First-principles data

r²SCAN+rVV10 predicts that YTeF (P4/nmm) has a Cv (T = 50 K) of 22.5 J/(mol K), a Cv (T = 100 K) of 48.3 J/(mol K), a Cv (T = 200 K) of 66.0 J/(mol K), a Cv (T = 298 K) of 70.5 J/(mol K), a Cv (T = 600 K) of 73.8 J/(mol K) and a Cv (T = 1000 K) of 74.4 J/(mol K).
r²SCAN predicts that SrCaF4 (P4/mmm) has a Cv (T = 50 K) of 19.8 J/(mol K), a Cv (T = 100 K) of 66.6 J/(mol K), a Cv (T = 200 K) of 117.0 J/(mol K), a Cv (T = 298 K) of 133.2 J/(mol K), a Cv (T = 600 K) of 145.2 J/(mol K) and a Cv (T = 1000 K) of 148.2 J/(mol K).
r²SCAN gives Zr2TiO6 (P42/mnm) a Cv (T = 50 K) of 21.6 J/(mol K), a Cv (T = 100 K) of 65.7 J/(mol K), a Cv (T = 200 K) of 135.9 J/(mol K), a Cv (T = 298 K) of 172.8 J/(mol K), a Cv (T = 600 K) of 208.8 J/(mol K) and a Cv (T = 1000 K) of 218.7 J/(mol K).
r²SCAN predicts that BaSn2O3 (Cmcm) has a Cv (T = 50 K) of 45.6 J/(mol K), a Cv (T = 100 K) of 78.0 J/(mol K), a Cv (T = 200 K) of 113.4 J/(mol K), a Cv (T = 298 K) of 129.0 J/(mol K), a Cv (T = 600 K) of 144.0 J/(mol K) and a Cv (T = 1000 K) of 147.6 J/(mol K).
r²SCAN gives half-Heusler ZrPtSn a Cv (T = 50 K) of 22.8 J/(mol K), a Cv (T = 100 K) of 51.0 J/(mol K), a Cv (T = 200 K) of 67.5 J/(mol K), a Cv (T = 298 K) of 71.4 J/(mol K), a Cv (T = 600 K) of 73.8 J/(mol K) and a Cv (T = 1000 K) of 74.4 J/(mol K).
r²SCAN gives NbSiO4 (I41/amd) a Cv (T = 50 K) of 7.2 J/(mol K), a Cv (T = 100 K) of 32.4 J/(mol K), a Cv (T = 200 K) of 73.8 J/(mol K), a Cv (T = 298 K) of 98.4 J/(mol K), a Cv (T = 600 K) of 130.8 J/(mol K) and a Cv (T = 1000 K) of 142.2 J/(mol K).
r²SCAN+U gives CuMg2Co3O8 (R3m) a Cv (T = 50 K) of 15 J/(mol K), a Cv (T = 100 K) of 64 J/(mol K), a Cv (T = 200 K) of 176 J/(mol K), a Cv (T = 298 K) of 245 J/(mol K), a Cv (T = 600 K) of 318 J/(mol K) and a Cv (T = 1000 K) of 337 J/(mol K).
r²SCAN+U predicts that AgNiIrF6 (P-31c) has a Cv (T = 50 K) of 48.6 J/(mol K), a Cv (T = 100 K) of 98.1 J/(mol K), a Cv (T = 200 K) of 161.1 J/(mol K), a Cv (T = 298 K) of 189.9 J/(mol K), a Cv (T = 600 K) of 214.2 J/(mol K) and a Cv (T = 1000 K) of 220.5 J/(mol K).
r²SCAN predicts that NaCu3Ru4O12 (Im-3) has a Cv (T = 50 K) of 38 J/(mol K), a Cv (T = 100 K) of 144 J/(mol K), a Cv (T = 200 K) of 298 J/(mol K), a Cv (T = 298 K) of 382 J/(mol K), a Cv (T = 600 K) of 464 J/(mol K) and a Cv (T = 1000 K) of 486 J/(mol K).
r²SCAN predicts that SrPtWO6 (P312) has a Cv (T = 50 K) of 36.0 J/(mol K), a Cv (T = 100 K) of 77.4 J/(mol K), a Cv (T = 200 K) of 134.1 J/(mol K), a Cv (T = 298 K) of 169.2 J/(mol K), a Cv (T = 600 K) of 207.0 J/(mol K) and a Cv (T = 1000 K) of 217.8 J/(mol K).
r²SCAN+rVV10 predicts that Sn2Se3 (Cc) has a Cv (T = 50 K) of 62.0 J/(mol K), a Cv (T = 100 K) of 95.5 J/(mol K), a Cv (T = 200 K) of 115.5 J/(mol K), a Cv (T = 298 K) of 120.0 J/(mol K), a Cv (T = 600 K) of 123.5 J/(mol K) and a Cv (T = 1000 K) of 124.5 J/(mol K).
r²SCAN+rVV10 gives Sr3CaS4 (Cmmm) a Cv (T = 50 K) of 49.6 J/(mol K), a Cv (T = 100 K) of 123.2 J/(mol K), a Cv (T = 200 K) of 174.4 J/(mol K), a Cv (T = 298 K) of 187.2 J/(mol K), a Cv (T = 600 K) of 196.8 J/(mol K) and a Cv (T = 1000 K) of 198.4 J/(mol K).
r²SCAN predicts that scheelite-type RbReO4 has a Cv (T = 50 K) of 47.4 J/(mol K), a Cv (T = 100 K) of 73.2 J/(mol K), a Cv (T = 200 K) of 99.6 J/(mol K), a Cv (T = 298 K) of 114.6 J/(mol K), a Cv (T = 600 K) of 135.6 J/(mol K) and a Cv (T = 1000 K) of 144.0 J/(mol K).
r²SCAN+rVV10 predicts that SrCaMgBi2 (Cmc21) has a Cv (T = 50 K) of 60.0 J/(mol K), a Cv (T = 100 K) of 95.5 J/(mol K), a Cv (T = 200 K) of 115.5 J/(mol K), a Cv (T = 298 K) of 120.5 J/(mol K), a Cv (T = 600 K) of 123.5 J/(mol K) and a Cv (T = 1000 K) of 124.5 J/(mol K).
r²SCAN predicts that Y3InO (Pm-3m) has a Cv (T = 50 K) of 40.0 J/(mol K), a Cv (T = 100 K) of 79.5 J/(mol K), a Cv (T = 200 K) of 107.5 J/(mol K), a Cv (T = 298 K) of 116.0 J/(mol K), a Cv (T = 600 K) of 122.5 J/(mol K) and a Cv (T = 1000 K) of 124.0 J/(mol K).
r²SCAN gives Ba2CuZnO2Se2 (P3m1) a Cv (T = 50 K) of 72.8 J/(mol K), a Cv (T = 100 K) of 128.8 J/(mol K), a Cv (T = 200 K) of 169.6 J/(mol K), a Cv (T = 298 K) of 184.0 J/(mol K), a Cv (T = 600 K) of 195.2 J/(mol K) and a Cv (T = 1000 K) of 197.6 J/(mol K).
r²SCAN gives LaZnAsO (R-3m) a Cv (T = 50 K) of 26.8 J/(mol K), a Cv (T = 100 K) of 58.4 J/(mol K), a Cv (T = 200 K) of 83.6 J/(mol K), a Cv (T = 298 K) of 91.6 J/(mol K), a Cv (T = 600 K) of 97.6 J/(mol K) and a Cv (T = 1000 K) of 98.8 J/(mol K).
r²SCAN+U predicts that Ba2NiIrO6 (Fm-3m) has a Cv (T = 50 K) of 40 J/(mol K), a Cv (T = 100 K) of 100 J/(mol K), a Cv (T = 200 K) of 171 J/(mol K), a Cv (T = 298 K) of 204 J/(mol K), a Cv (T = 600 K) of 236 J/(mol K) and a Cv (T = 1000 K) of 244 J/(mol K).
r²SCAN+rVV10 predicts that Na2Ag3Cl8 (C2/m) has a Cv (T = 50 K) of 134 J/(mol K), a Cv (T = 100 K) of 233 J/(mol K), a Cv (T = 200 K) of 295 J/(mol K), a Cv (T = 298 K) of 311 J/(mol K), a Cv (T = 600 K) of 321 J/(mol K) and a Cv (T = 1000 K) of 322 J/(mol K).
r²SCAN gives Ti2AlC (R3m) a Cv (T = 50 K) of 6.0 J/(mol K), a Cv (T = 100 K) of 29.2 J/(mol K), a Cv (T = 200 K) of 62.0 J/(mol K), a Cv (T = 298 K) of 77.6 J/(mol K), a Cv (T = 600 K) of 92.8 J/(mol K) and a Cv (T = 1000 K) of 97.2 J/(mol K). Experimentally, Ti2AlC (P63/mmc) has a heat capacity of 78 J/(mol K) (ceramic, 298 K).
r²SCAN+U predicts that CaCo2F6 (P-31m) has a Cv (T = 50 K) of 33.3 J/(mol K), a Cv (T = 100 K) of 92.7 J/(mol K), a Cv (T = 200 K) of 165.6 J/(mol K), a Cv (T = 298 K) of 193.5 J/(mol K), a Cv (T = 600 K) of 216.0 J/(mol K) and a Cv (T = 1000 K) of 221.4 J/(mol K).
r²SCAN+rVV10 gives Bi2SnTe4 (R-3m) a Cv (T = 50 K) of 112.0 J/(mol K), a Cv (T = 100 K) of 154.0 J/(mol K), a Cv (T = 200 K) of 169.4 J/(mol K), a Cv (T = 298 K) of 172.2 J/(mol K), a Cv (T = 600 K) of 174.3 J/(mol K) and a Cv (T = 1000 K) of 174.3 J/(mol K).
r²SCAN predicts that RbEu2F8 (C2/m) has a Cv (T = 50 K) of 62 J/(mol K), a Cv (T = 100 K) of 140 J/(mol K), a Cv (T = 200 K) of 219 J/(mol K), a Cv (T = 298 K) of 246 J/(mol K), a Cv (T = 600 K) of 267 J/(mol K) and a Cv (T = 1000 K) of 272 J/(mol K).
r²SCAN+rVV10 gives Y3In3HfSe8 (R-3m) a Cv (T = 50 K) of 172 J/(mol K), a Cv (T = 100 K) of 290 J/(mol K), a Cv (T = 200 K) of 350 J/(mol K), a Cv (T = 298 K) of 363 J/(mol K), a Cv (T = 600 K) of 370 J/(mol K) and a Cv (T = 1000 K) of 374 J/(mol K).
r²SCAN predicts that AgBi3S5 (C2/m) has a Cv (T = 50 K) of 93.6 J/(mol K), a Cv (T = 100 K) of 157.5 J/(mol K), a Cv (T = 200 K) of 201.6 J/(mol K), a Cv (T = 298 K) of 213.3 J/(mol K), a Cv (T = 600 K) of 221.4 J/(mol K) and a Cv (T = 1000 K) of 223.2 J/(mol K).
r²SCAN+rVV10 gives CoNb2S6 (P-1) a Cv (T = 50 K) of 33.3 J/(mol K), a Cv (T = 100 K) of 93.6 J/(mol K), a Cv (T = 200 K) of 169.2 J/(mol K), a Cv (T = 298 K) of 196.2 J/(mol K), a Cv (T = 600 K) of 216.9 J/(mol K) and a Cv (T = 1000 K) of 221.4 J/(mol K).
r²SCAN+rVV10 gives YBi2Cu2O4Se2 (I4/mmm) a Cv (T = 50 K) of 73 J/(mol K), a Cv (T = 100 K) of 144 J/(mol K), a Cv (T = 200 K) of 213 J/(mol K), a Cv (T = 298 K) of 242 J/(mol K), a Cv (T = 600 K) of 265 J/(mol K) and a Cv (T = 1000 K) of 271 J/(mol K).
r²SCAN gives Y2MgCu2 (P4/mbm) a Cv (T = 50 K) of 47.5 J/(mol K), a Cv (T = 100 K) of 91.5 J/(mol K), a Cv (T = 200 K) of 114.5 J/(mol K), a Cv (T = 298 K) of 120.0 J/(mol K), a Cv (T = 600 K) of 123.5 J/(mol K) and a Cv (T = 1000 K) of 124.5 J/(mol K).
r²SCAN predicts that Ba3AlHO4 (Pnma) has a Cv (T = 50 K) of 51.3 J/(mol K), a Cv (T = 100 K) of 99.9 J/(mol K), a Cv (T = 200 K) of 148.5 J/(mol K), a Cv (T = 298 K) of 175.5 J/(mol K), a Cv (T = 600 K) of 208.8 J/(mol K) and a Cv (T = 1000 K) of 217.8 J/(mol K).
r²SCAN+rVV10 gives Pb6SeS5 (C2/m) a Cv (T = 50 K) of 160 J/(mol K), a Cv (T = 100 K) of 240 J/(mol K), a Cv (T = 200 K) of 281 J/(mol K), a Cv (T = 298 K) of 290 J/(mol K), a Cv (T = 600 K) of 298 J/(mol K) and a Cv (T = 1000 K) of 299 J/(mol K).
r²SCAN gives Sr2RhF7 (P21/c) a Cv (T = 50 K) of 49 J/(mol K), a Cv (T = 100 K) of 113 J/(mol K), a Cv (T = 200 K) of 184 J/(mol K), a Cv (T = 298 K) of 214 J/(mol K), a Cv (T = 600 K) of 239 J/(mol K) and a Cv (T = 1000 K) of 246 J/(mol K).
r²SCAN+U gives SrCoRuO6 (P312) a Cv (T = 50 K) of 27.9 J/(mol K), a Cv (T = 100 K) of 65.7 J/(mol K), a Cv (T = 200 K) of 127.8 J/(mol K), a Cv (T = 298 K) of 165.6 J/(mol K), a Cv (T = 600 K) of 206.1 J/(mol K) and a Cv (T = 1000 K) of 217.8 J/(mol K).